Computed values

W4AlGa [Cmmm, No. 65] was studied in PBEsol, where its unit-cell volume equals 183.7 Å³, its number of formula units Z equals 2 and its volume per atom equals 15.31 Å³.